{"formula": "Tl6SBr4", "sg": "P4/mnc", "xc": "r²SCAN+rVV10", "centroid of the occupied Br 4p PDOS (E_VBM = 0) [eV]": -2.48}
{"formula": "EuAg2SnS4", "sg": "I222", "xc": "r2SCAN meta-GGA", "centroid of the occupied Sn 5s PDOS (E_VBM = 0) [eV]": -9.97, "Sn 5p orbital occupancy per atom": 2.0, "S 3p orbital occupancy per atom": 4.8, "centroid of the occupied S 3p PDOS (E_VBM = 0) [eV]": -4.11}
{"formula": "RbTlSrCl6", "sg": "P-31c", "xc": "r²SCAN+rVV10", "centroid of the occupied Cl 3p PDOS (E_VBM = 0) [eV]": -0.75}
{"formula": "Na4GaRh3S8", "sg": "R-3m", "xc": "r2SCAN meta-GGA", "centroid of the occupied S 3p PDOS (E_VBM = 0) [eV]": -2.94}
{"formula": "Rb3NaU3Se8", "sg": "C2/m", "xc": "r²SCAN+rVV10", "centroid of the occupied Se 4p PDOS (E_VBM = 0) [eV]": -2.43}
{"formula": "CsBiZnTe3", "sg": "Cmcm", "xc": "r²SCAN+rVV10", "centroid of the occupied Zn 3d PDOS (E_VBM = 0) [eV]": -6.64, "Te 5s orbital occupancy per atom": 1.9, "centroid of the occupied Te 5s PDOS (E_VBM = 0) [eV]": -10.34, "Te 5p orbital occupancy per atom": 4.8, "centroid of the occupied Te 5p PDOS (E_VBM = 0) [eV]": -1.71}
{"formula": "SiCH2Cl3", "sg": "P21/c", "xc": "r²SCAN+rVV10", "centroid of the occupied Cl 3p PDOS (E_VBM = 0) [eV]": -1.84}
{"formula": "Tl4PoBr2", "sg": "I-42d", "xc": "r²SCAN+rVV10", "centroid of the occupied Br 4p PDOS (E_VBM = 0) [eV]": -2.88}